First-principles data

We ran PET-OMat-S (machine-learned potential) on PdNiGeSi [Pm] and found that its volume of the unit cell is 230.4 Å³ and its number of atoms in the cell is 16.
When YCuIn5 [P4/mmm] is calculated with PET-OMAD-S (machine-learned potential), the unit cell volume is 157.2 Å³ and the number of atoms in the cell is 7.
We ran rVV10 on NbWSe4 [P-6m2] and found that its conventional cell volume (6 atoms) is 132.8 Å³.
When LiPdZn2 [Fm-3m] is calculated with r2SCAN, the cell volume V (Z = 4) is 219.4 Å³.
When YCu3P2 [P-3m1] is calculated with PET-OMat-S (machine-learned potential), the unit cell volume is 89.94 Å³ and the number of formula units Z is 1.
We ran PBEsol on MnFe11Co4Pd2Ni2 [I4mm] and found that its unit-cell volume (Z = 2) is 458.2 Å³.
We ran PBE on ZrTe3 (zirconium tritelluride) [P2_1/m] and found that its cell volume is 247.7 Å³ and its number of formula units Z is 2.
When LiSc(SO4)2 [R3] is calculated with r²SCAN+rVV10, the conventional cell volume (hexagonal axes) is 498.2 Å³, the number of formula units Z is 3 and the volume per atom is 13.84 Å³.
We ran r2SCAN on β-GaAlO3 and found that its unit-cell volume (Z = 4) is 196.8 Å³.
When La2Ni2Sn [Immm] is calculated with HSE06, the unit cell volume (10 atoms) is 221.5 Å³ and the volume per atom is 22.15 Å³.
We ran r2SCAN on Cu3Al [P63/mmc] and found that its cell volume is 96.56 Å³ and its number of formula units Z is 2.
When SrCaTi2O6 [Imm2] is calculated with PBEsol, the cell volume is 229.5 Å³ and the number of formula units Z is 2.